DFT results

Formula & Space group & Theory & Remark & Result \\
\hline
ZrPt₃S₆Se₂ & No. 156 & GFN1-xTB (tight binding) & doubtful: it relaxed to a cell whose proportions differ from the given one's by over 8% & volume of the unit cell 216.2 Å³; number of atoms in the cell 12; volume per atom 18.01 Å³ \\
Ba₂ThP₂S & No. 194 & r2SCAN+rVV10 & - & volume of the unit cell 367.3 Å³; number of atoms in the cell 12 \\